Crystal, Space group, Theory, Result
RbTe, P-62m, HSE06, volume of the conventional unit cell 582.0 Å³; number of atoms in the cell 12
V5Pd, C2/m, PBEsol, volume of the conventional unit cell (Z = 2) 158.0 Å³
Ba₂Sr₂Hf₃Nb₄O₁₅, P2₁/c, r2SCAN, volume of the conventional unit cell 710.8 Å³; number of atoms in the cell 52
CsGeH₃, R3m, r2SCAN, volume of the conventional unit cell (hexagonal axes) 299.6 Å³; number of formula units Z 3; volume per atom 19.97 Å³
stannite Cu₂ZnGeSe₄, I4̄2m, PET-OMAD-S (machine-learned potential), volume of the conventional unit cell (16 atoms) 342.1 Å³
Mg₂SSe, R3̄m, PET-OMat-S (machine-learned potential), volume of the conventional unit cell (hexagonal axes) 232.0 Å³; number of formula units Z 3
Mg3ZnF8, Pmmm, SevenNet-l3i5+D3(BJ) (machine-learned potential), volume of the conventional unit cell (12 atoms) 135.6 Å³
LaMnSi2, Cmcm, r2SCAN, volume of the conventional unit cell 314.1 Å³; number of atoms in the cell 16; volume per atom 19.63 Å³
Sr2SeH2, P-3m1, MACE-MPA-0 (machine-learned potential), volume of the conventional unit cell (Z = 1) 113.8 Å³
WSCl₄, P1̄, HSE06+D3(BJ), volume of the conventional unit cell 301.3 Å³; number of formula units Z 2; volume per atom 25.11 Å³
NbReS2Se2, Cm, PBE+D3(BJ), volume of the conventional unit cell 225.0 Å³; number of formula units Z 2; volume per atom 18.75 Å³
C6H16O14, P-1, rVV10, volume of the conventional unit cell (Z = 1) 265.1 Å³
BaSrHf₂O₆, Pmm2, PBE, volume of the conventional unit cell 145.9 Å³; number of formula units Z 1
La₄PdAg₃, Pmm2, r2SCAN, volume of the conventional unit cell (8 atoms) 224.1 Å³; volume per atom 28.01 Å³
Pd₃Hg₇, P2₁/m, r2SCAN, volume of the conventional unit cell (40 atoms) 914.0 Å³
Ti₅S₈, Cm, r²SCAN+rVV10, volume of the conventional unit cell (26 atoms) 470.1 Å³
LaOF, P-62m, r2SCAN, volume of the conventional unit cell (9 atoms) 131.3 Å³
MgPo, F4̄3m, r²SCAN+rVV10, volume of the conventional unit cell 290.9 Å³; number of atoms in the cell 8
Li3MnNi2O6, C2/m, PBE+U, volume of the conventional unit cell (24 atoms) 212.9 Å³
Ca2PtAu, P4/mmm, HSE06, volume of the conventional unit cell 90.91 Å³; number of formula units Z 1
EuBi₁₀HfGe₁₂Te₃₆, C2, r²SCAN+rVV10, volume of the conventional unit cell (Z = 2) 4075 Å³; volume per atom 33.96 Å³
HfZnSi, Pnma, r2SCAN, volume of the conventional unit cell (12 atoms) 190.2 Å³
chalcopyrite-type BeSiP₂, -, r²SCAN0, volume of the conventional unit cell (Z = 4) 263.4 Å³; volume per atom 16.46 Å³
RbZnAs, P4/nmm, r²SCAN+rVV10, volume of the conventional unit cell 152.8 Å³; number of formula units Z 2; volume per atom 25.47 Å³